DFT results

Within r²SCAN, the (100) surface plane of double perovskite Ba2MgMoO6 (terminated by half a layer of Ba over O) is found to have an occupied surface-state level above the bulk VBM of 0.17 eV and a scalar surface stress ½ Tr f (positive if tensile) of 0.9 N/m.
The (001) surface plane of calcium ferrite-type SrSc2O4 (terminated by O over SrO) was studied in r²SCAN, where its occupied surface-state level above the bulk VBM equals 0.28 eV, its offset of the empty surface band minimum below the bulk CBM equals 0.14 eV and its scalar surface stress ½ Tr f (positive if tensile) equals -0.2 N/m.